Computed values

Fr2RbPbF6 (space group Fm-3m) | DFT-r2SCAN | field gradient Vzz (Fr) 0.029 ×10²¹ V/m² | field gradient's asymmetry (Fr) 0.00 | field gradient Vzz (Rb) 0.097 ×10²¹ V/m² | field gradient's asymmetry (Rb) 0.00 | quadrupole coupling size (Rb) 0.312 MHz | highest NQR line (Rb) 0.156 MHz
MgCoCm2O6 (space group P2_1/c, No. 14) | DFT-HSE06 | calculated least direct gap 2.62 eV | calculated band gap with spin-orbit coupling 2.10 eV